We ran DFT (r2SCAN) on ordered MoAs0.5P0.5 in Imm2, no. 44 and found that its per-atom electron population of the occupied P(3p) states is 3.4 and its occupied P 3p band centre relative to EF is -4.92 eV. When Al2Bi2Cl8Cu2S3 in P6_3/m, no. 176 is calculated with r²SCAN+rVV10, the per-atom electron population of the occupied Bi(6s) states is 1.9, the centroid of the occupied Bi 6s PDOS (E_VBM = 0) is -11.12 eV, the per-atom electron population of the occupied Bi(6p) states is 2.1, the per-atom electron population of the occupied Cu(3d) states is 9.8, the centroid of the occupied Cu 3d PDOS (E_VBM = 0) is -1.80 eV and the per-atom electron population of the occupied Al(3p) states is 1.5. We ran DFT (r2SCAN) on As2CoHf3Zr3 in P-62m, no. 189 and found that its per-atom electron population of the occupied As(4s) states is 1.5, its occupied As 4s band centre relative to EF is -11.75 eV, its per-atom electron population of the occupied As(4p) states is 3.7 and its occupied As 4p band centre relative to EF is -3.88 eV. We ran DFT (r2SCAN) on Ga3InRh in P1, no. 1 and found that its per-atom electron population of the occupied Rh(4d) states is 8.4, its occupied Rh 4d band centre relative to EF is -3.15 eV, its per-atom electron population of the occupied In(5s) states is 1.1, its occupied In 5s band centre relative to EF is -5.44 eV, its per-atom electron population of the occupied In(5p) states is 1.8 and its occupied In 5p band centre relative to EF is -3.46 eV. We ran DFT (r2SCAN) on Ag5Ga3La2 in Ibam, no. 72 and found that its per-atom electron population of the occupied Ga(4s) states is 1.3, its occupied Ga 4s band centre relative to EF is -6.37 eV, its per-atom electron population of the occupied Ga(4p) states is 2.5 and its occupied Ga 4p band centre relative to EF is -2.27 eV. When AsCoP in P2_1/c, no. 14 is calculated with DFT (r2SCAN), the per-atom electron population of the occupied Co(3d) states is 7.9, the centroid of the occupied Co 3d PDOS (E_VBM = 0) is -2.12 eV, the per-atom electron population of the occupied As(4s) states is 1.7, the centroid of the occupied As 4s PDOS (E_VBM = 0) is -10.87 eV, the per-atom electron population of the occupied As(4p) states is 3.4 and the centroid of the occupied As 4p PDOS (E_VBM = 0) is -3.55 eV. We ran r²SCAN+rVV10 on Mg6GaBi3 in Pbam and found that its per-atom electron population of the occupied Bi(6p) states is 4.7 and its occupied Bi 6p band centre relative to EF is -2.79 eV. We ran r²SCAN+rVV10 on C8H19N3O2SSn2 in P-1, no. 2 and found that its per-atom electron population of the occupied S(3p) states is 4.5 and its centroid of the occupied S 3p PDOS (E_VBM = 0) is -1.23 eV.